First-principles data

| Crystal | Space group | Method | Result |
|---|---|---|---|
| Ni2CuAl3 | P-3m1 | DFT (PBEsol) | conventional cell volume (6 atoms) 72.29 Å³ |
| Mg2SSe | F-43m | PW91 | volume of the unit cell 1592 Å³; number of formula units Z 16 |
| WSSe | P3m1 | SevenNet-l3i5+D3(BJ) (machine-learned potential) | volume of the conventional unit cell 223.4 Å³; number of atoms in the cell 12 |
| La6Zn4CdSi | Cmmm | hybrid DFT (HSE06) | volume of the unit cell 655.2 Å³; number of atoms in the cell 24 |
| BN | P-6m2 | DFT-LDA | volume of the conventional unit cell (2 atoms) 11.38 Å³; volume per atom 5.689 Å³ |
| Sr2ZrCN4 | C2/m | PET-MAD-S 1.6 (machine-learned potential) | cell volume (16 atoms) 220.3 Å³ |
| Sn2MgO3 | Cmm2 | PBE+D3(BJ) | unit cell volume (Z = 4) 410.2 Å³ |
| Li2PdAg2 | R-3m | DFT (r2SCAN) | unit cell volume (hexagonal axes) 231.3 Å³; number of formula units Z 3; volume per atom 15.42 Å³ |